First-principles data

formula & space group & case & theory & result \\
\hline
Y8P3OSe4 & R-3m & - & r2SCAN meta-GGA & imaginary dielectric function ε2 (interband only) at 3 eV 4.3; imaginary dielectric function ε2 (interband only) at 5 eV 6.8 \\
RbLiPdF6 (rubidium lithium palladium fluoride) & P312 & neutral H at an interstitial site (H(i)), periodic cell with 27 atoms & DFT (PBEsol) & net spin magnetic moment per cell 1 μ_B; maximum spin magnetic moment on a single atom 0.584 μ_B \\
La4Sb2PSe & P2/m & - & r2SCAN+rVV10 & avg. Im ε_inter for λ from 800 to 2500 nm 1.8 \\
double perovskite Ca2AlTaO6 & - & - & mTASK & CBM effective mass 1.42 m0 \\
Zr3Rh4Ge2Si2 & Immm & - & r2SCAN meta-GGA & formation energy from the elements -1.04 eV/atom \\
TaRuAs (tantalum ruthenium arsenide) & F-43m & - & PET-OMat-S (machine-learned potential) & Hill-averaged shear modulus GH 48.37 GPa; Young's modulus (Voigt–Reuss–Hill average) 133.0 GPa; stiffness matrix element C11 224.2 GPa; stiffness matrix element C12 154.4 GPa; stiffness matrix element C44 60.17 GPa; Poisson's ratio (Hill) 0.375 \\
Cs3Bi2 & C2/c & - & r2SCAN+rVV10 & distance between nearest bismuth atoms 2.95 Å; NN Cs–Bi separation 3.85 Å; distance between nearest cesium atoms 4.04 Å \\
Ta2SiGe3 & Cm & in the Mo2SiGe3 lattice & r2SCAN meta-GGA & N(E) within ~0.2 eV of EF 0.241 states/eV per atom; polarization-averaged intraband plasma energy 5.920 eV; mean ρ0 × λ over crystal directions 13.22 10⁻¹⁶ Ω m² \\